Simulation summary

crystal & space group & case & theory & remark & result \\
\hline
ScRhPt2 & P4/mmm & +2% uniaxial strain along [100], other dimensions held & PBEsol & - & lowest optical phonon at the zone centre (negative if imaginary) 117.4 cm⁻¹ \\
HgMoO4 & P2/c & - & PBEsol & - & lowest optical phonon at the zone centre (negative if imaginary) 56.75 cm⁻¹; mean electronic relative permittivity 6.977; onset of strong absorption (10 per μm) 2.400 eV; refractive index at 589 nm 3.307; extinction coefficient at 589 nm 0.181; refractive index at 193 nm 1.748 \\
MgSc2GeN4 & I-42m, #121 & - & r²SCAN+D3(BJ) & - & lowest optical phonon at the zone centre (negative if imaginary) 235.8 cm⁻¹; mean electronic relative permittivity 5.498; long-wavelength refractive index (mean over directions) 2.345; birefringence (extraordinary less ordinary index) 0.029 \\
Li2CdSnS4 & I-42m & +3% biaxial strain in the (001) plane, other dimensions held & r²SCAN & - & lowest optical phonon at the zone centre (negative if imaginary) 73.04 cm⁻¹; mean electronic relative permittivity 4.644; long-wavelength refractive index (mean over directions) 2.155; birefringence (extraordinary less ordinary index) -0.120 \\
Nb2O2IBr3 & P1, #1 & - & HSE06+D3(BJ) & - & lowest optical phonon at the zone centre (negative if imaginary) 65.59 cm⁻¹ \\
BaTeF6 & C2/m, #12 & - & PBEsol & - & lowest optical phonon at the zone centre (negative if imaginary) 19.83 cm⁻¹; mean electronic relative permittivity 2.155; long-wavelength refractive index (mean over directions) 1.468 \\
Y2Ge2O7 & C2/m, #12 & - & r²SCAN & doubtful: two programs disagree under PBEsol & lowest optical phonon at the zone centre (negative if imaginary) 41.29 cm⁻¹ \\
AlGaNP & P1, #1 & +0.75% uniaxial strain along [100] & PBEsol & - & lowest optical phonon at the zone centre (negative if imaginary) 106.2 cm⁻¹ \\
LiCu3 & Pm-3m, #221 & +3.6% shear strain between [110] and [001] & r²SCAN & - & lowest optical phonon at the zone centre (negative if imaginary) 169.2 cm⁻¹ \\
Ti2W3 & R-3m, #166 & - & MACE-MPA-0 (machine-learned potential) & - & lowest optical phonon at the zone centre (negative if imaginary) 138.6 cm⁻¹ \\
NbWCr2 & Fm-3m & on the lattice of VWCr2 & PBEsol & - & lowest optical phonon at the zone centre (negative if imaginary) 238.0 cm⁻¹ \\
MgZn3O4 & P-4m2 & - & r²SCAN & - & lowest optical phonon at the zone centre (negative if imaginary) 104.8 cm⁻¹; mean electronic relative permittivity 3.877; long-wavelength refractive index (mean over directions) 1.969 \\